First-principles data

| formula | space group | theory | remark | result |
|---|---|---|---|---|
| In2GaAs3 | Imm2 | PBEsol | - | volume of the conventional unit cell 315.0 Å³; number of formula units Z 2; volume per atom 26.25 Å³ |
| AuTeI | P21/c | revPBE | it relaxed far from the starting structure | unit cell volume 614.9 Å³; number of formula units Z 4 |
| Sc2Ge | P4/nmm | r2SCAN | - | unit-cell volume (6 atoms) 123.8 Å³; volume per atom 20.63 Å³ |
| MoRu | P-6m2 | SevenNet-l3i5 (machine-learned potential) | - | unit-cell volume 29.86 Å³; number of formula units Z 1; volume per atom 14.93 Å³ |